Compound	Space group	Method	Result
VS	Pnma	r²SCAN	volume of the unit cell (8 atoms) 108.1 Å³
Cu3Li	Pm-3m, No. 221	WC	unit cell volume (4 atoms) 45.34 Å³; volume per atom 11.34 Å³